* MnPd2Te3 (P21/m): r2SCAN+rVV10 volume of the unit cell (Z = 2) 282.1 Å³
* tetragonal Sn2La4Ca2AsN (I4/mmm): WC volume of the unit cell (20 atoms) 584.7 Å³, volume per atom 29.24 Å³
* YScB2O6 (P-1): DFT (r2SCAN) volume of the unit cell 305.7 Å³, number of formula units Z 3
* SrB2O4 (Pbcn): r2SCAN+rVV10 volume of the unit cell 337.7 Å³, number of atoms in the cell 28
* trigonal IrBiS2 (P3m1): r2SCAN+rVV10 volume of the unit cell 85.36 Å³, number of formula units Z 1, volume per atom 21.34 Å³
* tetragonal Al3PtFeMn (I4/mmm): PET-OMat-S (machine-learned potential) volume of the unit cell 310.3 Å³, number of formula units Z 4
* rhombohedral InAl2ScO6 (R3): SevenNet-l3i5 (machine-learned potential) volume of the unit cell (hexagonal axes) 309.2 Å³, number of atoms in the cell 30
* 2H-aluminium nitride: DFT (LDA) volume of the unit cell (Z = 2) 41.08 Å³
* tetragonal SnPd2Gd2 (P4/mbm): DFT (r2SCAN) volume of the unit cell (Z = 2) 223.8 Å³
* monoclinic V4Mg2O9 (Cc): r2SCAN+U volume of the unit cell 599.4 Å³, number of formula units Z 4
* tetragonal AlYLa2N (P4/mmm): DFT (LDA) volume of the unit cell 117.6 Å³, number of atoms in the cell 5
* tetragonal Al2PSb (P4/mmm): DFT (PBEsol) volume of the unit cell 79.18 Å³, number of formula units Z 1, volume per atom 19.80 Å³
* Ca2YW2O8(AsO4) (I41/a): hybrid DFT (HSE06) volume of the unit cell 902.2 Å³, number of atoms in the cell 72, volume per atom 12.53 Å³
* trigonal Zn8Se3Te5 (P3m1): DFT (r2SCAN) volume of the unit cell 421.8 Å³, number of formula units Z 1
* tetragonal Ra5Cl2F8 (I4/mmm): DFT (r2SCAN) volume of the unit cell (30 atoms) 697.8 Å³
* BaEu2I6 (P-31m): r2SCAN+rVV10 volume of the unit cell 427.1 Å³, number of formula units Z 1
* monoclinic NpNa2Cs3S6 (C2/m): r2SCAN+rVV10 volume of the unit cell 691.4 Å³, number of formula units Z 2, volume per atom 28.81 Å³
* orthorhombic MgCrO4 (magnesium chromate(VI)) (Cmcm): DFT (LDA) volume of the unit cell 276.9 Å³, number of formula units Z 4, volume per atom 11.54 Å³
* cubic MnRu2Nb (Fm-3m): DFT (PBE) volume of the unit cell 237.5 Å³, number of atoms in the cell 16, volume per atom 14.84 Å³
* YHf6N9 (R-3): DFT (PBEsol) volume of the unit cell (hexagonal axes, 48 atoms) 654.7 Å³
* orthorhombic As2S3 (diarsenic trisulfide) (Pnma): r2SCAN+rVV10 volume of the unit cell 440.0 Å³, number of atoms in the cell 20
* rhombohedral InB4N2As3 (R3m): r2SCAN+rVV10 volume of the unit cell (hexagonal axes, 30 atoms) 374.9 Å³, volume per atom 12.50 Å³
* tetragonal Ag2KAsO4 (I-42m): SevenNet-0 (machine-learned potential) volume of the unit cell (16 atoms) 260.1 Å³
* CdAl2O4 (P-42m): DFT (PBEsol) volume of the unit cell 91.96 Å³, number of atoms in the cell 7, volume per atom 13.14 Å³